Calculations on YScO3 (R-3, no. 148) with r2SCAN meta-GGA yield a heat capacity C_v at 50 K of 10.5 J/(mol K), a heat capacity C_v at 100 K of 35.5 J/(mol K), a heat capacity C_v at 200 K of 78.0 J/(mol K), a heat capacity C_v at 298 K of 98.5 J/(mol K), a heat capacity C_v at 600 K of 117.0 J/(mol K) and a heat capacity C_v at 1000 K of 122.0 J/(mol K). With r2SCAN+rVV10, we obtain for β-HgS a heat capacity C_v at 50 K of 22.4 J/(mol K), a heat capacity C_v at 100 K of 33.4 J/(mol K), a heat capacity C_v at 200 K of 43.8 J/(mol K), a heat capacity C_v at 298 K of 47.0 J/(mol K), a heat capacity C_v at 600 K of 49.2 J/(mol K) and a heat capacity C_v at 1000 K of 49.6 J/(mol K). Experimentally, HgS (F-43m) has a heat capacity of 48.8 J/(mol K) (sphalerite, 300 K). With r2SCAN+rVV10, we obtain for V2O5 (Pnma, no. 62) a heat capacity C_v at 50 K of 19.6 J/(mol K), a heat capacity C_v at 100 K of 51.1 J/(mol K), a heat capacity C_v at 200 K of 96.6 J/(mol K), a heat capacity C_v at 298 K of 123.2 J/(mol K), a heat capacity C_v at 600 K of 156.1 J/(mol K) and a heat capacity C_v at 1000 K of 167.3 J/(mol K). Measurements on V2O5 (Pmmn) find a heat capacity of 130.6 J/(mol K) (298.15 K). With r2SCAN meta-GGA, we obtain for SrBi2O6 (P-31m) a heat capacity C_v at 50 K of 40.5 J/(mol K), a heat capacity C_v at 100 K of 86.4 J/(mol K), a heat capacity C_v at 200 K of 146.7 J/(mol K), a heat capacity C_v at 298 K of 180.0 J/(mol K), a heat capacity C_v at 600 K of 211.5 J/(mol K) and a heat capacity C_v at 1000 K of 219.6 J/(mol K). Calculations on CdS2O3·2H2O (P21/c) with r2SCAN+rVV10 yield a heat capacity C_v at 50 K of 42 J/(mol K), a heat capacity C_v at 100 K of 86 J/(mol K), a heat capacity C_v at 200 K of 144 J/(mol K), a heat capacity C_v at 298 K of 178 J/(mol K), a heat capacity C_v at 600 K of 228 J/(mol K) and a heat capacity C_v at 1000 K of 254 J/(mol K). With r2SCAN meta-GGA, we obtain for Gd2BiO2 (I4/mmm, no. 139) a heat capacity C_v at 50 K of 40.5 J/(mol K), a heat capacity C_v at 100 K of 66.5 J/(mol K), a heat capacity C_v at 200 K of 95.0 J/(mol K), a heat capacity C_v at 298 K of 108.5 J/(mol K), a heat capacity C_v at 600 K of 120.0 J/(mol K) and a heat capacity C_v at 1000 K of 123.0 J/(mol K). With r2SCAN meta-GGA, we obtain for Sr2ZnIrO6 (I4/m) a heat capacity C_v at 50 K of 45 J/(mol K), a heat capacity C_v at 100 K of 104 J/(mol K), a heat capacity C_v at 200 K of 172 J/(mol K), a heat capacity C_v at 298 K of 204 J/(mol K), a heat capacity C_v at 600 K of 235 J/(mol K) and a heat capacity C_v at 1000 K of 244 J/(mol K). Calculations on Ga2O3 (P6_3/mmc, no. 194) with r2SCAN meta-GGA yield a heat capacity C_v at 50 K of 11.0 J/(mol K), a heat capacity C_v at 100 K of 35.5 J/(mol K), a heat capacity C_v at 200 K of 72.5 J/(mol K), a heat capacity C_v at 298 K of 93.0 J/(mol K), a heat capacity C_v at 600 K of 114.5 J/(mol K) and a heat capacity C_v at 1000 K of 121.0 J/(mol K). As measured, Ga2O3 (C2/m) has a heat capacity of 91.2 J/(mol K) (298.15 K). Calculations on K2MnCl6 (Fm-3m, no. 225) with r2SCAN+U yield a heat capacity C_v at 50 K of 90.9 J/(mol K), a heat capacity C_v at 100 K of 152.1 J/(mol K), a heat capacity C_v at 200 K of 198.0 J/(mol K), a heat capacity C_v at 298 K of 211.5 J/(mol K), a heat capacity C_v at 600 K of 221.4 J/(mol K) and a heat capacity C_v at 1000 K of 223.2 J/(mol K). With r2SCAN meta-GGA, we obtain for Sr5Sn3 (I4/mcm, no. 140) a heat capacity C_v at 50 K of 117.6 J/(mol K), a heat capacity C_v at 100 K of 172.0 J/(mol K), a heat capacity C_v at 200 K of 192.0 J/(mol K), a heat capacity C_v at 298 K of 196.0 J/(mol K), a heat capacity C_v at 600 K of 198.4 J/(mol K) and a heat capacity C_v at 1000 K of 199.2 J/(mol K). With r2SCAN meta-GGA, we obtain for MgBeS2 (Cm) a heat capacity C_v at 50 K of 10.4 J/(mol K), a heat capacity C_v at 100 K of 32.4 J/(mol K), a heat capacity C_v at 200 K of 66.0 J/(mol K), a heat capacity C_v at 298 K of 81.2 J/(mol K), a heat capacity C_v at 600 K of 94.4 J/(mol K) and a heat capacity C_v at 1000 K of 97.6 J/(mol K). Calculations on Ni5O8 (R-3m, no. 166) with r2SCAN+U yield a heat capacity C_v at 50 K of 16 J/(mol K), a heat capacity C_v at 100 K of 60 J/(mol K), a heat capacity C_v at 200 K of 159 J/(mol K), a heat capacity C_v at 298 K of 224 J/(mol K), a heat capacity C_v at 600 K of 294 J/(mol K) and a heat capacity C_v at 1000 K of 312 J/(mol K).